- Al2 B6 Ni20 V1(1 1 1) slab [Fm-3m, No. 225]: r²SCAN r2SCAN molecular adsorption energy of H2O -0.73 eV